Calculated properties

DFT (r2SCAN) gives Ba6AgZn5 in Cmmm a single-crystal elastic constant C11 of 44.0 GPa, a single-crystal elastic constant C12 of 11.0 GPa, a single-crystal elastic constant C13 of 15.5 GPa, a single-crystal elastic constant C22 of 43.3 GPa, a single-crystal elastic constant C23 of 15.4 GPa and a single-crystal elastic constant C33 of 38.0 GPa.
DFT (r2SCAN) gives Na2W2O7 in Cmc21, no. 36 a single-crystal elastic constant C11 of 375 GPa, a single-crystal elastic constant C12 of 42.6 GPa, a single-crystal elastic constant C13 of 72.0 GPa, a single-crystal elastic constant C22 of 109 GPa, a single-crystal elastic constant C23 of 27.3 GPa and a single-crystal elastic constant C33 of 148 GPa.
r²SCAN+rVV10 and r²SCAN gives WMoTe3Se in P-6m2, no. 187 a single-crystal elastic constant C11 of 149 GPa, a single-crystal elastic constant C12 of 32.4 GPa, a single-crystal elastic constant C13 of 11.3 GPa, a single-crystal elastic constant C33 of 45.1 GPa and a single-crystal elastic constant C44 of 17.6 GPa.
r²SCAN+rVV10 gives C13H10BrNO in P-1 a single-crystal elastic constant C44 of 7.4 GPa, a single-crystal elastic constant C55 of 9.0 GPa, a single-crystal elastic constant C66 of 8.7 GPa, a single-crystal elastic constant C14 of -1.3 GPa, a single-crystal elastic constant C15 of -1.1 GPa and a single-crystal elastic constant C16 of -0.5 GPa.
DFT (r2SCAN) predicts that orthorhombic Nd2S3 has a single-crystal elastic constant C11 of 113 GPa, a single-crystal elastic constant C12 of 56.2 GPa, a single-crystal elastic constant C13 of 60.0 GPa, a single-crystal elastic constant C22 of 152 GPa, a single-crystal elastic constant C23 of 52.5 GPa and a single-crystal elastic constant C33 of 121 GPa.
DFT (r2SCAN) gives Y2CuGe in Amm2, no. 38 a single-crystal elastic constant C44 of 43.7 GPa, a single-crystal elastic constant C55 of 59.1 GPa and a single-crystal elastic constant C66 of 66.4 GPa.
DFT (r2SCAN) gives CrMn2Fe in P4/mmm, no. 123 a single-crystal elastic constant C11 of 229 GPa, a single-crystal elastic constant C12 of -3.2 GPa, a single-crystal elastic constant C13 of 78.2 GPa, a single-crystal elastic constant C33 of 238 GPa, a single-crystal elastic constant C44 of 128 GPa and a single-crystal elastic constant C66 of 67.9 GPa.
DFT (r2SCAN) predicts that TiTaW in P3m1, no. 156 has a single-crystal elastic constant C11 of 301 GPa, a single-crystal elastic constant C12 of 176 GPa, a single-crystal elastic constant C13 of 139 GPa, a single-crystal elastic constant C33 of 301 GPa, a single-crystal elastic constant C44 of 86.1 GPa and a single-crystal elastic constant C14 of -2.8 GPa.
DFT (r2SCAN) gives CaZnSi3O8 in P-1 a single-crystal elastic constant C24 of -12.1 GPa, a single-crystal elastic constant C25 of 0.5 GPa, a single-crystal elastic constant C26 of 0.2 GPa, a single-crystal elastic constant C34 of -8.8 GPa, a single-crystal elastic constant C35 of -6.4 GPa and a single-crystal elastic constant C36 of -3.3 GPa.
DFT (r2SCAN) gives Ba2MgO3 in C2/c, no. 15 a single-crystal elastic constant C46 of -2.6 GPa.
DFT (r2SCAN) predicts that Ti4In in Immm, no. 71 has a single-crystal elastic constant C44 of 91.7 GPa, a single-crystal elastic constant C55 of 11.4 GPa and a single-crystal elastic constant C66 of 94.0 GPa.
DFT (r2SCAN) gives DyRhZn in Pnma, no. 62 a single-crystal elastic constant C44 of 51.9 GPa, a single-crystal elastic constant C55 of 32.6 GPa and a single-crystal elastic constant C66 of 32.1 GPa.
DFT (r2SCAN) gives TaV2Ge6 in C222, no. 21 a single-crystal elastic constant C11 of 282 GPa, a single-crystal elastic constant C12 of 61.3 GPa, a single-crystal elastic constant C13 of 77.7 GPa, a single-crystal elastic constant C22 of 290 GPa, a single-crystal elastic constant C23 of 75.5 GPa and a single-crystal elastic constant C33 of 357 GPa.
r²SCAN+rVV10 gives Y6CoBr10 in P-1 a single-crystal elastic constant C45 of 3.0 GPa, a single-crystal elastic constant C46 of -1.5 GPa and a single-crystal elastic constant C56 of -0.5 GPa.
DFT (r2SCAN) gives Sc4MgZn3 in R-3m, no. 166 a single-crystal elastic constant C11 of 147 GPa, a single-crystal elastic constant C12 of 44.7 GPa, a single-crystal elastic constant C13 of 26.1 GPa, a single-crystal elastic constant C33 of 165 GPa, a single-crystal elastic constant C44 of 35.6 GPa and a single-crystal elastic constant C14 of -17.1 GPa.
r²SCAN+U gives MgCoO(PO4) in P-1, no. 2 a single-crystal elastic constant C44 of 82.3 GPa, a single-crystal elastic constant C55 of 75.5 GPa, a single-crystal elastic constant C66 of 63.3 GPa, a single-crystal elastic constant C14 of 4.9 GPa, a single-crystal elastic constant C15 of -7.8 GPa and a single-crystal elastic constant C16 of -13.5 GPa.